r²SCAN predicts that ZrTaNi2 (Amm2) has a reflectance at 450 nm of 52 %, a reflectance at 550 nm of 52 %, a reflectance at 633 nm of 53 % and a reflectance at 650 nm of 53 %.
r²SCAN predicts that Ca₂AuAl₇ (P4mm) has a reflectance at 450 nm of 62 %, a reflectance at 550 nm of 62 %, a reflectance at 633 nm of 60 % and a reflectance at 650 nm of 60 %.